Q: What does r2SCAN meta-GGA give for the 121Sb Mössbauer spectrum of Mg4SnSb in P4/mmm?
A: The Sb isomer shift relative to InSb is 0.89 mm/s, the Sb quadrupole interaction eQV_zz is 0.31 mm/s, the Sb-site Vzz is -0.70 ×10²¹ V/m² and the ηQ(Sb) is 0.00.

Q: What does r2SCAN+rVV10 give for BaCa2Se4Sr in P2/m (remark: without LO-TO splitting)?
A: The highest optical phonon frequency at Γ is 219 cm-1.